DFT results

NbSnSe₂ [P6̄m2] by r2SCAN meta-GGA → magnetic moment 0.00 μB per atom
Ag₂NaPS₄ [I4̄2m] by r2SCAN+rVV10 → density 3.98 g/cm³, energy above competing phases 7 meV/atom, cohesive energy 3.43 eV/atom
NiSi3As [P-3m1], (0001) surface, no spin by r2SCAN meta-GGA → surface energy 0.03 J/m²
rutile RhO₂ by PET-MAD-S 1.6 (machine-learned potential) → volume 10.4 Å³ per atom
Bi₂BaKO₆ [Fm3̄m] by r2SCAN meta-GGA → density 7.36 g/cm³, energy above competing phases -3 meV/atom, cohesive energy 4.11 eV/atom, states at Fermi level 0.07 per eV per atom
CuAl2-type In₂Cu by DFT-LDA → density of states within about 0.2 eV of the Fermi level 0.350 states/eV per atom
CePbBa₂O₆ [I4/m] by PBEsol, harmonic → lowest optical phonon at Γ (negative if imaginary) by PBEsol -57 cm⁻¹, highest phonon at Γ without the LO shift by PBEsol 647 cm⁻¹, lowest phonon among the waves that double the cell (negative if imaginary) by PBEsol -16 cm⁻¹, most imaginary phonon (negative, or 0 if there is none) by PBEsol -57 cm⁻¹, top of the phonon spectrum by PBEsol 653 cm⁻¹
FeSe, sheet by GGA-PBE → work function 4.40 eV
rock-salt MgSe [Fm3̄m], under uniaxial strain of +1.5% in the [110] direction by GW (G₀W₀@PBEsol) → calculated smallest direct gap 3.656 eV; vs expt.: unstrained MgSe (zinc blende, F-43m): band gap = 4.05 eV (300 K)
In₃PtMgLa [Cmcm] by r2SCAN meta-GGA → magnetic moment 0.00 μB per atom
TlMgLi₂ [Fm3̄m] by WC → density of states within about 0.2 eV of the Fermi level 0.308 states/eV per atom, mean Fermi velocity 10.02 10⁵ m/s
epsilon-Bi2O3 [Pccn] by HSE06 hybrid DFT → calculated band gap 3.27 eV; vs expt.: Bi2O3 (phase not stated): band gap = 2.8 eV (n-type)
V2Mo2O11 [P-1] by G₀W₀@r2SCAN → calculated band gap by G0W0 2.73 eV
NiDy₂As₂ [P6₃/mmc] by PET-OMat → rise of pressure for each kelvin at fixed volume and 300 K by a learned potential 2.54 MPa/K
W₃Nb₂S₅Se₅ [Cm], 2D form, layer number N = 1 by PBE+D3(BJ) → cleavage energy 0.57 J/m²
MoHfSi₄ [P4/mmm] by MACE-MPA-0 (machine-learned potential) → lowest optical phonon at the zone centre (negative if imaginary) 119.8 cm⁻¹